Computed values

Task: estimate the HSE06 + SOC result for electrons in Na2UF8 in I4/mmm (remark: The electrons are so heavy that they may hop rather than move in bands, which the calculation assumes).
Answer: (S²σ/τ)_max at T = 300 K 1.9 ×10¹⁰ W/(m K² s), (S²σ/τ)_max at T = 600 K 1.1 ×10¹⁰ W/(m K² s) and (S²σ/τ)_max at T = 900 K 0.78 ×10¹⁰ W/(m K² s)

Q: What does HSE06 + SOC give for holes in MgCdZn2Se4 in I-42m?
A: The (S²σ/τ)_max at T = 300 K is 7.6 ×10¹⁰ W/(m K² s), the (S²σ/τ)_max at T = 600 K is 26 ×10¹⁰ W/(m K² s) and the (S²σ/τ)_max at T = 900 K is 49 ×10¹⁰ W/(m K² s).

Q: What does r2SCAN + SOC give for free carriers (electrons) in Ba4B2ON4 in #64?
A: The (S²σ/τ)_max at T = 300 K is 14 ×10¹⁰ W/(m K² s), the (S²σ/τ)_max at T = 600 K is 23 ×10¹⁰ W/(m K² s) and the (S²σ/τ)_max at T = 900 K is 31 ×10¹⁰ W/(m K² s).

Q: What does r2SCAN + SOC give for holes in the valence band of Ag3N5O6 in #36?
A: The (S²σ/τ)_max at T = 300 K is 13 ×10¹⁰ W/(m K² s), the (S²σ/τ)_max at T = 600 K is 19 ×10¹⁰ W/(m K² s) and the (S²σ/τ)_max at T = 900 K is 18 ×10¹⁰ W/(m K² s).

Task: estimate the HSE06 + SOC result for free carriers (electrons) in In3AgSb2Te2 in #115.
Answer: (S²σ/τ)_max at T = 300 K 1.5 ×10¹⁰ W/(m K² s), (S²σ/τ)_max at T = 600 K 6.4 ×10¹⁰ W/(m K² s) and (S²σ/τ)_max at T = 900 K 16 ×10¹⁰ W/(m K² s)

Q: What does r2SCAN + SOC give for holes in the valence band of GaTeCl in #58?
A: The (S²σ/τ)_max at T = 300 K is 3.6 ×10¹⁰ W/(m K² s), the (S²σ/τ)_max at T = 600 K is 11 ×10¹⁰ W/(m K² s) and the (S²σ/τ)_max at T = 900 K is 20 ×10¹⁰ W/(m K² s).

Task: estimate the r2SCAN + SOC result for electrons in In2Te2S in C2/m.
Answer: peak thermoelectric power factor per relaxation time at 300 K for a thermopower magnitude of 100 μV/K or more 7.0 ×10¹⁰ W/(m K² s) and peak thermoelectric power factor per relaxation time at 600 K for a thermopower magnitude of 100 μV/K or more 24 ×10¹⁰ W/(m K² s)

Task: estimate the r2SCAN + SOC result for holes in the valence band of ordered Cd0.5Zn0.5Se in #8.
Answer: (S²σ/τ)_max at T = 300 K 6.7 ×10¹⁰ W/(m K² s), (S²σ/τ)_max at T = 600 K 23 ×10¹⁰ W/(m K² s) and (S²σ/τ)_max at T = 900 K 43 ×10¹⁰ W/(m K² s)

Q: What does r2SCAN + SOC give for free carriers (electrons) in Y(NH3)(BH4)3 (monoammine yttrium borohydride) in #36?
A: The (S²σ/τ)_max at T = 300 K is 9.5 ×10¹⁰ W/(m K² s), the (S²σ/τ)_max at T = 600 K is 19 ×10¹⁰ W/(m K² s) and the (S²σ/τ)_max at T = 900 K is 27 ×10¹⁰ W/(m K² s).

Q: What does HSE06 + SOC give for free carriers (electrons) in Ga3AgAs2Se2 in #115?
A: The (S²σ/τ)_max at T = 300 K is 1.1 ×10¹⁰ W/(m K² s), the (S²σ/τ)_max at T = 600 K is 4.2 ×10¹⁰ W/(m K² s) and the (S²σ/τ)_max at T = 900 K is 12 ×10¹⁰ W/(m K² s).

Q: What does HSE06 + SOC give for free carriers (electrons) in Cu2SiO3 in #36?
A: The (S²σ/τ)_max at T = 300 K is 3.9 ×10¹⁰ W/(m K² s), the (S²σ/τ)_max at T = 600 K is 10 ×10¹⁰ W/(m K² s) and the (S²σ/τ)_max at T = 900 K is 18 ×10¹⁰ W/(m K² s).

Q: What does r2SCAN + SOC give for holes in SbTeSe in C2/m (remark: The undoped crystal's own electrons and holes change the coefficient by 10 μV/K or more up to 10¹⁹ per cm³ at 300 K, up to 10²⁰ at 600 K and up to 10²⁰ at 900 K, and the second set's often at heavier doping and lower temperature too. Those values, of which some even have their sign reversed, hang on the overlap, and on giving electrons and holes the same relaxation time. r2SCAN can close a real gap. HSE06 gives these bands a gap of 0.21 eV)?
A: The (S²σ/τ)_max at T = 300 K is 32 ×10¹⁰ W/(m K² s), the (S²σ/τ)_max at T = 600 K is 64 ×10¹⁰ W/(m K² s) and the (S²σ/τ)_max at T = 900 K is 75 ×10¹⁰ W/(m K² s).

Q: What does r2SCAN + SOC give for holes in the valence band of ordered CdTe0.5Se0.5 in #160 (remark: The undoped crystal's own electrons and holes change the coefficient by 10 μV/K or more up to 10¹⁸ per cm³ at 600 K and up to 10¹⁹ at 900 K, and the second set's often at heavier doping and lower temperature too. Those values, of which some even have their sign reversed, hang on the gap, and on giving electrons and holes the same relaxation time. r2SCAN usually makes a gap too narrow. HSE06 gives these bands a gap of 0.77 eV)?
A: The (S²σ/τ)_max at T = 300 K is 3.6 ×10¹⁰ W/(m K² s), the (S²σ/τ)_max at T = 600 K is 11 ×10¹⁰ W/(m K² s) and the (S²σ/τ)_max at T = 900 K is 19 ×10¹⁰ W/(m K² s).

Q: What does r2SCAN + SOC give for holes in the valence band of HgAg2SI2 in #36?
A: The (S²σ/τ)_max at T = 300 K is 5.9 ×10¹⁰ W/(m K² s), the (S²σ/τ)_max at T = 600 K is 16 ×10¹⁰ W/(m K² s) and the (S²σ/τ)_max at T = 900 K is 22 ×10¹⁰ W/(m K² s).

Q: What does HSE06 + SOC give for free carriers (electrons) in BaSiP2O8 in #12?
A: The (S²σ/τ)_max at T = 300 K is 3.0 ×10¹⁰ W/(m K² s), the (S²σ/τ)_max at T = 600 K is 8.1 ×10¹⁰ W/(m K² s) and the (S²σ/τ)_max at T = 900 K is 14 ×10¹⁰ W/(m K² s).

Q: What does r2SCAN + SOC give for holes in the valence band of C2H2N8O3Pb in #15?
A: The (S²σ/τ)_max at T = 300 K is 9.5 ×10¹⁰ W/(m K² s), the (S²σ/τ)_max at T = 600 K is 9.7 ×10¹⁰ W/(m K² s) and the (S²σ/τ)_max at T = 900 K is 9.3 ×10¹⁰ W/(m K² s).

Q: What does r2SCAN + SOC give for free carriers (electrons) in CuTe2Br in #14 (remark: The undoped crystal's own electrons and holes change the coefficient by 10 μV/K or more up to 10¹⁸ per cm³ at 600 K and up to 10¹⁹ at 900 K, and the second set's often at heavier doping and lower temperature too. Those values hang on the gap, and on giving electrons and holes the same relaxation time. r2SCAN usually makes a gap too narrow. HSE06 gives these bands a gap of 1.25 eV)?
A: The (S²σ/τ)_max at T = 300 K is 7.7 ×10¹⁰ W/(m K² s), the (S²σ/τ)_max at T = 600 K is 17 ×10¹⁰ W/(m K² s) and the (S²σ/τ)_max at T = 900 K is 24 ×10¹⁰ W/(m K² s).

Q: What does HSE06 + SOC give for free carriers (electrons) in In4Se3 (tetraindium triselenide) in #58?
A: The peak thermoelectric power factor per relaxation time at 300 K for a thermopower magnitude of 100 μV/K or more is 2.0 ×10¹⁰ W/(m K² s) and the peak thermoelectric power factor per relaxation time at 600 K for a thermopower magnitude of 100 μV/K or more is 9.7 ×10¹⁰ W/(m K² s).

Q: What does r2SCAN + SOC give for holes in the valence band of SrZnC2N4 in #63?
A: The (S²σ/τ)_max at T = 300 K is 8.4 ×10¹⁰ W/(m K² s), the (S²σ/τ)_max at T = 600 K is 22 ×10¹⁰ W/(m K² s) and the (S²σ/τ)_max at T = 900 K is 34 ×10¹⁰ W/(m K² s).

Q: What does HSE06 + SOC give for free carriers (electrons) in SnHgCu2SeS3 in #8?
A: The peak thermoelectric power factor per relaxation time at 900 K for a thermopower magnitude of 100 μV/K or more is 6.4 ×10¹⁰ W/(m K² s).

Q: What does HSE06 + SOC give for free carriers (electrons) in Sn2BaO3 in #74?
A: The (S²σ/τ)_max at T = 300 K is 7.9 ×10¹⁰ W/(m K² s), the (S²σ/τ)_max at T = 600 K is 20 ×10¹⁰ W/(m K² s) and the (S²σ/τ)_max at T = 900 K is 33 ×10¹⁰ W/(m K² s).

Q: What does r2SCAN + SOC give for free carriers (electrons) in marcasite-type OsAs2 (remark: The undoped crystal's own electrons and holes change the coefficient by 10 μV/K or more up to 10¹⁸ per cm³ at 600 K and up to 10¹⁹ at 900 K, and the second set's often at heavier doping and lower temperature too. Those values hang on the gap, and on giving electrons and holes the same relaxation time. r2SCAN usually makes a gap too narrow. HSE06 gives these bands a gap of 1.20 eV)?
A: The peak thermoelectric power factor per relaxation time at 300 K for a thermopower magnitude of 100 μV/K or more is 26 ×10¹⁰ W/(m K² s).

Task: estimate the HSE06 hybrid DFT result for free carriers (electrons) in Tb(HCO2)3 (terbium formate) in #160.
Answer: (S²σ/τ)_max at T = 300 K 9.1 ×10¹⁰ W/(m K² s), (S²σ/τ)_max at T = 600 K 24 ×10¹⁰ W/(m K² s) and (S²σ/τ)_max at T = 900 K 42 ×10¹⁰ W/(m K² s)

Task: estimate the r2SCAN + SOC result for holes in the valence band of Pd4Zr2HfAs4 in #6 (remark: The undoped crystal's own electrons and holes change the coefficient by 10 μV/K or more up to 10²⁰ per cm³ at 300 K, up to 10²¹ at 600 K and up to 10²¹ at 900 K, and the second set's often at heavier doping and lower temperature too. Those values, of which some even have their sign reversed, hang on the overlap, and on giving electrons and holes the same relaxation time. r2SCAN can close a real gap. HSE06 gives these bands no gap).
Answer: (S²σ/τ)_max at T = 300 K 3.7 ×10¹⁰ W/(m K² s), (S²σ/τ)_max at T = 600 K 5.4 ×10¹⁰ W/(m K² s) and (S²σ/τ)_max at T = 900 K 5.9 ×10¹⁰ W/(m K² s)